Simulation summary

DFT (r2SCAN) run on VFe3Ir12 (P4/mmm) finished: electrons per atom (filled shells, V 3d) = 3.8, band centre from the Fermi level (filled shells, V 3d) = -2.65 eV, electrons per atom (filled shells, Fe 3d) = 6.5, band centre from the Fermi level (filled shells, Fe 3d) = -3.58 eV, electrons per atom (filled shells, Ir 5d) = 7.9, band centre from the Fermi level (filled shells, Ir 5d) = -3.55 eV
r2SCAN+rVV10 run on Y5Sb2Te2 (#64) finished: electrons per atom (filled shells, Te 5s) = 1.6, band centre from the Fermi level (filled shells, Te 5s) = -12.68 eV, electrons per atom (filled shells, Te 5p) = 4.4, band centre from the Fermi level (filled shells, Te 5p) = -4.41 eV
r2SCAN+rVV10 run on Ba3Pa2PuAs6 (#12) finished: electrons per atom (filled shells, Ba 5p) = 6.0, band centre from the Fermi level (filled shells, Ba 5p) = -13.74 eV, electrons per atom (filled shells, Pa 6d) = 2.9, electrons per atom (filled shells, Pa 5f) = 1.6, band centre from the Fermi level (filled shells, Pa 5f) = -1.62 eV, electrons per atom (filled shells, Pu 6d) = 2.2
r2SCAN+rVV10 run on PdSe2S4Br2 (#2) finished: electrons per atom (filled shells, Pd 4d) = 8.9, band centre from the valence band top (filled shells, Pd 4d) = -2.23 eV, electrons per atom (filled shells, Se 4p) = 3.8, electrons per atom (filled shells, S 3p) = 4.1, electrons per atom (filled shells, Br 4p) = 5.4, band centre from the valence band top (filled shells, Br 4p) = -2.01 eV
DFT (r2SCAN) run on Ra2ScNbO6 (Fm-3m) finished: electrons per atom (filled shells, Sc 3d) = 1.2, band centre from the valence band top (filled shells, Sc 3d) = -2.27 eV, electrons per atom (filled shells, Nb 4d) = 2.6, band centre from the valence band top (filled shells, Nb 4d) = -3.10 eV, electrons per atom (filled shells, O 2p) = 5.1, band centre from the valence band top (filled shells, O 2p) = -1.67 eV
r2SCAN+rVV10 run on Bi2Sb2Te3 (R-3m) finished: electrons per atom (filled shells, Bi 6s) = 1.9, band centre from the Fermi level (filled shells, Bi 6s) = -10.75 eV, electrons per atom (filled shells, Bi 6p) = 3.1, band centre from the Fermi level (filled shells, Bi 6p) = -2.52 eV, electrons per atom (filled shells, Sb 5s) = 1.9, band centre from the Fermi level (filled shells, Sb 5s) = -9.42 eV
r2SCAN+U run on Bi2Cu(SeO3)4 (#14) finished: electrons per atom (filled shells, Bi 6s) = 1.9, band centre from the valence band top (filled shells, Bi 6s) = -8.07 eV, electrons per atom (filled shells, Bi 6p) = 1.3, band centre from the valence band top (filled shells, Bi 6p) = -3.93 eV, electrons per atom (filled shells, Cu 3d) = 9.2, band centre from the valence band top (filled shells, Cu 3d) = -3.23 eV
DFT (r2SCAN) run on CoRhS4 (#14) finished: electrons per atom (filled shells, Co 3d) = 7.7, band centre from the Fermi level (filled shells, Co 3d) = -2.25 eV, electrons per atom (filled shells, Rh 4d) = 7.9, band centre from the Fermi level (filled shells, Rh 4d) = -4.00 eV, electrons per atom (filled shells, S 3p) = 4.2, band centre from the Fermi level (filled shells, S 3p) = -5.68 eV
DFT (r2SCAN) run on Rb3Ag2F6 (#139) finished: electrons per atom (filled shells, Rb 4p) = 6.0, band centre from the Fermi level (filled shells, Rb 4p) = -9.23 eV, electrons per atom (filled shells, Ag 4d) = 9.6, band centre from the Fermi level (filled shells, Ag 4d) = -2.35 eV, electrons per atom (filled shells, F 2p) = 5.7, band centre from the Fermi level (filled shells, F 2p) = -3.26 eV
DFT (r2SCAN) run on SrZnAsF (P4/nmm) finished: electrons per atom (filled shells, Zn 3d) = 10, band centre from the valence band top (filled shells, Zn 3d) = -7.29 eV, electrons per atom (filled shells, As 4s) = 1.8, band centre from the valence band top (filled shells, As 4s) = -10.61 eV, electrons per atom (filled shells, As 4p) = 4.8, band centre from the valence band top (filled shells, As 4p) = -2.42 eV
DFT (r2SCAN) run on La4RuSb (P21/m) finished: electrons per atom (filled shells, Sb 5s) = 1.5, band centre from the Fermi level (filled shells, Sb 5s) = -9.33 eV, electrons per atom (filled shells, Sb 5p) = 3.7, band centre from the Fermi level (filled shells, Sb 5p) = -2.62 eV
DFT (r2SCAN) run on Ag2PdIrF8 (P-1) finished: electrons per atom (filled shells, Ag 4d) = 9.9, band centre from the valence band top (filled shells, Ag 4d) = -1.25 eV, electrons per atom (filled shells, Pd 4d) = 8.5, band centre from the valence band top (filled shells, Pd 4d) = -1.37 eV, electrons per atom (filled shells, Ir 5d) = 6.5, band centre from the valence band top (filled shells, Ir 5d) = -3.39 eV
DFT (r2SCAN) run on Na2Ba4Mo2O11 (#38) finished: electrons per atom (filled shells, Ba 5p) = 5.9, band centre from the valence band top (filled shells, Ba 5p) = -10.59 eV, electrons per atom (filled shells, Mo 4d) = 3.4, band centre from the valence band top (filled shells, Mo 4d) = -3.87 eV, electrons per atom (filled shells, O 2p) = 5.1, band centre from the valence band top (filled shells, O 2p) = -1.76 eV
DFT (r2SCAN) run on Hf2Se3 (#9) finished: electrons per atom (filled shells, Hf 5d) = 3.0, electrons per atom (filled shells, Se 4p) = 4.5, band centre from the Fermi level (filled shells, Se 4p) = -4.43 eV
DFT (r2SCAN) run on Sc2NiAs2 (#194) finished: electrons per atom (filled shells, Sc 3d) = 1.8, band centre from the Fermi level (filled shells, Sc 3d) = -2.63 eV, electrons per atom (filled shells, Ni 3d) = 8.9, band centre from the Fermi level (filled shells, Ni 3d) = -1.93 eV, electrons per atom (filled shells, As 4s) = 1.6, band centre from the Fermi level (filled shells, As 4s) = -11.49 eV
DFT (r2SCAN) run on BaCu2In3 (#191) finished: electrons per atom (filled shells, Ba 5p) = 6.0, band centre from the Fermi level (filled shells, Ba 5p) = -13.58 eV, electrons per atom (filled shells, Cu 3d) = 9.8, band centre from the Fermi level (filled shells, Cu 3d) = -2.97 eV, electrons per atom (filled shells, In 5s) = 1.2, band centre from the Fermi level (filled shells, In 5s) = -5.62 eV